Computed values

When LaY2Ni4Ga2 in C2/m, No. 12 is calculated with r2SCAN meta-GGA, the ΔE_hull is 8 meV/atom, the cohesive energy per atom is 4.59 eV atom⁻¹, the density of states at the Fermi level is 0.67 per eV per atom, the bare electronic specific heat coefficient γ is 14.22 mJ/(mol K²) and the ρ is 6.97 g/cm^3.

We ran r2SCAN meta-GGA on CaMg5Rh6 in Immm, No. 71 and found that its ΔE_hull is 56 meV/atom, its cohesive energy per atom is 4.01 eV atom⁻¹, its density of states at the Fermi level is 0.48 per eV per atom, its bare electronic specific heat coefficient γ is 13.4 mJ/(mol K²) and its ρ is 6.95 g/cm^3.

When Pd2RhS4 in Imma is calculated with r2SCAN meta-GGA, the ΔE_hull is 69 meV/atom, the cohesive energy per atom is 4.08 eV atom⁻¹, the density of states at the Fermi level is 0.57 per eV per atom, the bare electronic specific heat coefficient γ is 9.38 mJ/(mol K²) and the ρ is 5.95 g/cm^3.

We ran r2SCAN meta-GGA on NiInZrSe3 in P21/m and found that its ΔE_hull is 91 meV/atom, its cohesive energy per atom is 4.31 eV atom⁻¹, its density of states at the Fermi level is 0.41 per eV per atom, its bare electronic specific heat coefficient γ is 5.82 mJ/(mol K²) and its ρ is 5.84 g/cm^3.